Computed values

Ba₂RhZn₃Sn₄ intermetallic in P4̄m2 | DFT (r2SCAN) | number of electrons in occupied 5p states per Ba atom: 6.0 | centroid of the occupied Ba 5p PDOS (EF = 0): -13.71 eV | number of electrons in occupied 4d states per Rh atom: 8.6 | centroid of the occupied Rh 4d PDOS (EF = 0): -1.89 eV | number of electrons in occupied 3d states per Zn atom: 10 | centroid of the occupied Zn 3d PDOS (EF = 0): -7.63 eV
Na2MnCl4 in Pbam | r²SCAN+U | high-frequency edge of the phonon DOS: 281 cm⁻¹ | highest LO phonon frequency at Γ: 281 cm⁻¹ | phonon band center: 149 cm⁻¹ | Debye temp. (from avg. phonon frequency): 286 K | maximum phonon gap width Δω_max: 0 cm⁻¹ | zero-point energy (ZPE): 27.7 meV per atom